We ran SG4 on monoclinic C₄Se₆ (space group P2₁/c) and found that its electron effective mass is 1.27 m0.